Computed values

Calculations on In2SbTe (P4/mmm) with OFR2 yield a unit cell volume (4 atoms) of 112.9 Å³.
Calculations on tetragonal FeCoSn4 (I422) with GGA-PBEsol yield a unit cell volume of 215.0 Å³ and a number of formula units Z of 2.
Calculations on tetragonal K3NiO2 (P42/mnm) with r²SCAN yield a unit cell volume (12 atoms) of 253.0 Å³.
Calculations on orthorhombic VMoO5 (Pnma) with r²SCANh yield a unit cell volume of 369.3 Å³ and a number of formula units Z of 4.
With HSE, we obtain for rhombohedral Ca4MgIn3 (R-3m) a cell volume V (hexagonal axes) of 699.1 Å³, a number of formula units Z of 3 and a volume per atom of 29.13 Å³.
Calculations on rhombohedral Zr3C (R-3m) with r²SCAN yield a cell volume (hexagonal axes, Z = 3) of 226.6 Å³ and a volume per atom of 18.88 Å³.
Calculations on trigonal Ni9N (P-31m) with r²SCAN yield a unit-cell volume of 101.8 Å³, a number of atoms in the cell of 10 and a volume per atom of 10.18 Å³.
Calculations on triclinic AuS2Br2 (P-1) with r²SCAN+rVV10 yield a unit cell volume of 274.7 Å³ and a number of atoms in the cell of 10.
Calculations on triclinic CsSnTeS2 (P1) with HSE yield a unit-cell volume (Z = 2) of 378.5 Å³.
With PBEsol+D3(BJ), we obtain for tetragonal NaAuC2 (P4/mmm) a unit cell volume of 67.89 Å³ and a number of formula units Z of 1.
With r²SCAN+D4, we obtain for orthorhombic TiGeTe4 (Cmc21) a volume of the unit cell (24 atoms) of 687.4 Å³.
Calculations on cubic GeTe with r²SCAN yield a unit cell volume (Z = 4) of 213.2 Å³.
Calculations on trigonal InGaSeTe (P3m1) with LDA yield a conventional cell volume (8 atoms) of 225.5 Å³.
Calculations on monoclinic CrS with MS2 yield a unit cell volume (Z = 4) of 133.0 Å³.
With AM05, we obtain for cubic K (Im-3m) a unit cell volume (2 atoms) of 148.3 Å³.
Calculations on monoclinic Y10PN (P2/m) with GGA-PBEsol yield a conventional cell volume of 331.9 Å³, a number of formula units Z of 1 and a volume per atom of 27.66 Å³.
Calculations on tetragonal CaBeSi2As4 (I-4) with PBEsol+D3 yield a cell volume V (16 atoms) of 356.6 Å³.
With GGA-PBEsol, we obtain for trigonal SnSiGe2 (P3m1) a unit cell volume of 99.59 Å³ and a number of atoms in the cell of 4.
With PET-OMAD-S+D3(BJ) (machine-learned potential), we obtain for monoclinic In3Ga3P5Bi (Cm) a unit cell volume (Z = 2) of 566.7 Å³.
Calculations on orthorhombic In2GaBAs4 (Pmm2) with r²SCAN yield a unit cell volume of 183.2 Å³, a number of formula units Z of 1 and a volume per atom of 22.90 Å³.
With HSE06+D3, we obtain for B31AsN32 (Imm2) a cell volume of 1151 Å³ and a number of atoms in the cell of 128.
With r²SCAN+rVV10, we obtain for tetragonal Rb4GeS4 (P42/nmc) a volume of the unit cell of 571.9 Å³ and a number of formula units Z of 2.
Calculations on trigonal BaInSn (P3m1) with r²SCAN yield a conventional cell volume of 106.8 Å³ and a number of atoms in the cell of 3.
With r²SCAN, we obtain for Fe4CoAs3Se (Cm) a cell volume (Z = 2) of 286.2 Å³ and a volume per atom of 15.90 Å³.